DFT results

Task: estimate the PBEsol result for tetragonal NiCu3 [P4/mmm, no. 123].
Answer: unit cell volume 44.11 Å³, number of atoms in the cell 4 and volume per atom 11.03 Å³

Task: estimate the PBEsol result for YTa3N6 [P21/m].
Answer: unit cell volume (20 atoms) 223.4 Å³

Task: estimate the r2SCAN+SOC result for trigonal AuAgF6 [P312, no. 149].
Answer: conventional cell volume (Z = 1) 117.8 Å³ and volume per atom 14.72 Å³

Task: estimate the r2SCAN+rVV10 result for monoclinic Ca2CdI6 [C2/m, no. 12].
Answer: cell volume 698.6 Å³ and number of atoms in the cell 18